Calculated properties

HfO8Ti2V in Pm, monoclinic was studied in PBEsol, where its unit cell volume equals 128.8 Å³ and its number of atoms in the cell equals 12.
Within r2SCAN+rVV10, Cs3H2I3 in P-1, triclinic is found to have a unit-cell volume (Z = 1) of 316.3 Å³ and a volume per atom of 39.54 Å³.
AlCo2V in P4/mmm, tetragonal was studied in MACE-MPA-0 (machine-learned potential), where its unit cell volume equals 190.0 Å³ and its number of atoms in the cell equals 16.
LiMg3IrPtGa2 in P-3m1 was studied in r2SCAN+rVV10, where its unit cell volume (Z = 2) equals 269.0 Å³.
Ba3Ni7B2 in R-3m was studied in r2SCAN, where its volume of the conventional unit cell (hexagonal axes, 36 atoms) equals 562.3 Å³ and its volume per atom equals 15.62 Å³.
InSe2 in C2/m was studied in PET-OMat-S+D3(BJ) (machine-learned potential), where its cell volume (12 atoms) equals 307.8 Å³.
Within PBEsol, VSn2TaO8 in Immm is found to have a volume of the conventional unit cell of 556.0 Å³ and a number of atoms in the cell of 48.
AgSScSe in R-3m, rhombohedral was studied in N12, where its volume of the conventional unit cell (hexagonal axes) equals 487.3 Å³ and its number of formula units Z equals 6.
Within PBE, Ga2AlN3 in P3m1 is found to have a cell volume (Z = 1) of 68.47 Å³.
Within CHGNet 0.3.0 (machine-learned potential), vacancy-ordered double perovskite Rb2PtCl6 in Fm-3m is found to have a conventional cell volume (36 atoms) of 1050 Å³.
Within PBE, Mg4N8Si3Sn in R3m, rhombohedral is found to have a unit-cell volume (hexagonal axes) of 568.9 Å³ and a number of formula units Z of 3.
Within r2SCAN, VWNi2 in I-4m2 is found to have a unit-cell volume of 101.2 Å³ and a number of formula units Z of 2.